Calculated properties

Compound; Symmetry; Functional; Remark; Result
AlW3Zr2; R-3m; r²SCAN+SOC; -; "unit cell volume (hexagonal axes, 18 atoms) 326.3 Å³; volume per atom 18.13 Å³"
TiCrCuO4; C2/m; r²SCAN+U; -; unit cell volume (Z = 20) 1676 Å³
Bi2SbAsS6Se2; P1; PET-MAD-S 1.6 (machine-learned potential); -; "unit-cell volume 365.1 Å³; number of atoms in the cell 12; volume per atom 30.43 Å³"
CuPd2Ta; P4/mmm; EAM (force field); -; unit cell volume (4 atoms) 61.29 Å³
Ge4Si; C2/m; LDA; -; "cell volume V 434.7 Å³; number of atoms in the cell 20; volume per atom 21.73 Å³"
K5Mo2O8(OH)·H2O; P21/m; r2SCAN; -; "unit cell volume (40 atoms) 693.6 Å³; volume per atom 17.34 Å³"
LiZn2ScO4; I-42m; OFR2; -; "conventional cell volume 189.7 Å³; number of formula units Z 2"
NiVGe; Pnma; PBEsol; -; unit-cell volume (12 atoms) 151.5 Å³
Ga4Te3Se; P3m1; PET-OMat-S+D3(BJ) (machine-learned potential); -; "cell volume V 228.6 Å³; number of formula units Z 1"
SnSi2Ge4C; Pm; HSE06; -; "unit-cell volume (Z = 1) 161.3 Å³; volume per atom 20.17 Å³"
Au2GaAl3; Pmmm; PBEsol; doubtful: it relaxed to a cell whose proportions differ from the given one's by over 8%; "unit cell volume 112.8 Å³; number of formula units Z 1"
BSi2P; I-42d; PET-MAD-S 1.6+D3(BJ) (machine-learned potential); -; "unit cell volume 239.0 Å³; number of atoms in the cell 16"
TlGa5Te8; P2; r²SCAN+rVV10; -; "conventional cell volume (14 atoms) 459.3 Å³; volume per atom 32.81 Å³"
copper monoxide; P42/mmc; PBE; -; "cell volume (4 atoms) 44.98 Å³; volume per atom 11.25 Å³"
η2-CuAl; -; LDA; -; cell volume V (Z = 10) 265.0 Å³
Co9MoTa2; R3m; EAM (force field); -; "volume of the unit cell (hexagonal axes) 439.4 Å³; number of atoms in the cell 36"
CuAs2Te2; R-3m; rev-vdW-DF2; -; "cell volume V (hexagonal axes, Z = 3) 337.5 Å³; volume per atom 22.50 Å³"
tetragonal tungsten silicide; I4/mmm; OFR2; -; "volume of the unit cell 80.22 Å³; number of atoms in the cell 6"
Rb2NH2Cl; P21/m; r²SCAN+rVV10; -; "conventional cell volume 234.4 Å³; number of atoms in the cell 12"
PbSnSi3Ge5; Cm; LAK; -; cell volume V (Z = 2) 513.3 Å³
Cr2YGeSi; I4mm; HSE06; "not the ground state; doubtful"; "volume of the conventional unit cell 181.3 Å³; number of atoms in the cell 10; volume per atom 18.13 Å³"
Lu2S2O6ClF; Pm; r2SCAN; -; "cell volume V 211.6 Å³; number of atoms in the cell 12; volume per atom 17.63 Å³"
brookite TiO2; Pbca; PBEsol; -; "conventional cell volume 255.3 Å³; number of formula units Z 8"
AlSiTe; C2/m; optPBE-vdW; -; "unit cell volume 338.5 Å³; number of atoms in the cell 12; volume per atom 28.21 Å³"